Calculated properties

Crystal, Space group, Theory, Result
K2MoO3S, C2/m, r²SCAN, average vibrational frequency of the potassium atoms 115 cm⁻¹; average vibrational frequency of the molybdenum atoms 271 cm⁻¹; average vibrational frequency of the oxygen atoms 404 cm⁻¹; average vibrational frequency of the sulfur atoms 221 cm⁻¹
Ni3Ga7, Im-3m, r²SCAN, average vibrational frequency of the nickel atoms 201 cm⁻¹; average vibrational frequency of the gallium atoms 140 cm⁻¹
orthorhombic SrB4S7, Pmn21, r²SCAN, average vibrational frequency of the strontium atoms 87 cm⁻¹; average vibrational frequency of the boron atoms 594 cm⁻¹; average vibrational frequency of the sulfur atoms 306 cm⁻¹
SrLa2Se4, I-42d, r²SCAN+rVV10, average vibrational frequency of the strontium atoms 118 cm⁻¹; average vibrational frequency of the lanthanum atoms 105 cm⁻¹; average vibrational frequency of the selenium atoms 131 cm⁻¹
Na2Cr2O7, P-1, r²SCAN, average vibrational frequency of the sodium atoms 156 cm⁻¹; average vibrational frequency of the chromium atoms 433 cm⁻¹; average vibrational frequency of the oxygen atoms 433 cm⁻¹
CuCdCl4·4H2O, P-1, r²SCAN+rVV10, average vibrational frequency of the copper atoms 170 cm⁻¹; average vibrational frequency of the cadmium atoms 99 cm⁻¹; average vibrational frequency of the oxygen atoms 421 cm⁻¹; average vibrational frequency of the hydrogen atoms 1667 cm⁻¹; average vibrational frequency of the chlorine atoms 161 cm⁻¹
Cs2WS4, Pnma, r²SCAN+rVV10, average vibrational frequency of the cesium atoms 57 cm⁻¹; average vibrational frequency of the tungsten atoms 160 cm⁻¹; average vibrational frequency of the sulfur atoms 228 cm⁻¹
tetragonal Ga2CoSe4, I-4, r²SCAN, average vibrational frequency of the cobalt atoms 179 cm⁻¹; average vibrational frequency of the gallium atoms 175 cm⁻¹; average vibrational frequency of the selenium atoms 153 cm⁻¹
tetragonal Mo2YCaO8, I-4, r²SCAN+U, average vibrational frequency of the calcium atoms 213 cm⁻¹; average vibrational frequency of the yttrium atoms 176 cm⁻¹; average vibrational frequency of the molybdenum atoms 261 cm⁻¹; average vibrational frequency of the oxygen atoms 435 cm⁻¹
orthorhombic La3NS3, Pnma, r²SCAN, average vibrational frequency of the lanthanum atoms 117 cm⁻¹; average vibrational frequency of the nitrogen atoms 399 cm⁻¹; average vibrational frequency of the sulfur atoms 203 cm⁻¹
monoclinic SnAg2SrSe2S2, C2, r²SCAN+rVV10, average vibrational frequency of the silver atoms 77 cm⁻¹; average vibrational frequency of the strontium atoms 82 cm⁻¹; average vibrational frequency of the tin atoms 146 cm⁻¹; average vibrational frequency of the selenium atoms 133 cm⁻¹; average vibrational frequency of the sulfur atoms 218 cm⁻¹
orthorhombic YLaS3, Pnma, r²SCAN, average vibrational frequency of the lanthanum atoms 115 cm⁻¹; average vibrational frequency of the yttrium atoms 140 cm⁻¹; average vibrational frequency of the sulfur atoms 221 cm⁻¹
triclinic MgAgF6, P-1, r²SCAN, average vibrational frequency of the silver atoms 239 cm⁻¹; average vibrational frequency of the magnesium atoms 310 cm⁻¹; average vibrational frequency of the fluorine atoms 285 cm⁻¹
monoclinic SnCdCu2Se2S2, C2, r²SCAN, arithmetic mean of the phonon frequencies 159 cm⁻¹; Debye temperature from the mean lattice vibrational frequency 305 K; max. phononic bandgap width 33 cm⁻¹; ZPVE 29.5 meV/atom; heat capacity per unit mass at constant volume and 298 K 0.323 J g⁻¹ K⁻¹
SbBO3, Cc, r²SCAN+rVV10, average vibrational frequency of the antimony atoms 155 cm⁻¹; average vibrational frequency of the boron atoms 879 cm⁻¹; average vibrational frequency of the oxygen atoms 470 cm⁻¹
tetragonal YLaO2Te, I4mm, r²SCAN, average vibrational frequency of the lanthanum atoms 137 cm⁻¹; average vibrational frequency of the yttrium atoms 168 cm⁻¹; average vibrational frequency of the oxygen atoms 393 cm⁻¹; average vibrational frequency of the tellurium atoms 83 cm⁻¹
tetragonal AmOI, P4/nmm, r²SCAN+rVV10, arithmetic mean of the phonon frequencies 178 cm⁻¹; Debye temperature from the mean lattice vibrational frequency 341 K; max. phononic bandgap width 114 cm⁻¹; ZPVE 33.0 meV/atom; heat capacity per unit mass at constant volume and 298 K 0.178 J g⁻¹ K⁻¹
tetragonal ordered In0.5Ga0.5S, I4/mcm, r²SCAN, average vibrational frequency of the indium atoms 80 cm⁻¹; average vibrational frequency of the gallium atoms 182 cm⁻¹; average vibrational frequency of the sulfur atoms 240 cm⁻¹
orthorhombic Fe3B, Pnma, r²SCAN, average vibrational frequency of the iron atoms 230 cm⁻¹; average vibrational frequency of the boron atoms 507 cm⁻¹
tetragonal In2AgAsS2, I-4m2, r²SCAN+rVV10, average vibrational frequency of the silver atoms 67 cm⁻¹; average vibrational frequency of the indium atoms 121 cm⁻¹; average vibrational frequency of the arsenic atoms 182 cm⁻¹; average vibrational frequency of the sulfur atoms 240 cm⁻¹
triclinic Ba2FeB2O6, P-1, r²SCAN+U, average vibrational frequency of the barium atoms 107 cm⁻¹; average vibrational frequency of the iron atoms 189 cm⁻¹; average vibrational frequency of the boron atoms 881 cm⁻¹; average vibrational frequency of the oxygen atoms 447 cm⁻¹
hexagonal SnMgCa, P-62m, r²SCAN, average vibrational frequency of the calcium atoms 154 cm⁻¹; average vibrational frequency of the magnesium atoms 197 cm⁻¹; average vibrational frequency of the tin atoms 103 cm⁻¹
monoclinic W2InCuO8, C2/c, r²SCAN, average vibrational frequency of the copper atoms 125 cm⁻¹; average vibrational frequency of the indium atoms 167 cm⁻¹; average vibrational frequency of the tungsten atoms 192 cm⁻¹; average vibrational frequency of the oxygen atoms 465 cm⁻¹
monoclinic W2AgYO8, P2/c, r²SCAN, average vibrational frequency of the silver atoms 96 cm⁻¹; average vibrational frequency of the yttrium atoms 169 cm⁻¹; average vibrational frequency of the tungsten atoms 191 cm⁻¹; average vibrational frequency of the oxygen atoms 456 cm⁻¹